Calculated properties

When MgCdInBi (Pmmm) (-0.8% uniaxial strain along [001]) is calculated with r²SCAN, the lowest zone-center optical phonon frequency (negative if imaginary) is -40.91 1/cm.
We ran SevenNet-0+D3(BJ) (machine-learned potential) on MgGeO3 (P21/m) (+1.2% biaxial strain in the (001) plane) and found that its lowest zone-center optical phonon frequency (negative if imaginary) is 83.23 1/cm.